Simulation summary

## ordered Sc0.75Ga0.25N (space group P-6m2)
PET-MAD-S 1.6 (machine-learned potential) results
unit-cell volume: 102.3 Å³
number of atoms in the cell: 8

## Hf2SeSF4 (space group P4/mmm)
GGA-PBE results
volume of the conventional unit cell: 347.6 Å³
number of formula units Z: 2